Crystal	Space group	Method	Rise of pressure for each kelvin at fixed volume and 300 K by a learned potential [MPa/K]
W4PrC4	I4/m	PET-OMat	3.35
MoVInO7	R3	PET-MAD	0.35
HgCaGe	P-62m	PET-OMAD	3.33
ScNbGaC	P63mc	PET-OMAD	3.11
EuBaS6	P-4	PET-OMat	3.25
Pb2DyNa	P4/mmm	PET-OMat	3.14
ScNaSi2O6	C2/c	PET-OMAD	1.87
NbCaN2	R-3m	PET-OMAD	4.77
Zr2Hf	P6/mmm	PET-OMAD	2.58
VOsSb	F-43m	PET-OMat	3.96
PtPdSr	Imma	PET-OMAD	4.01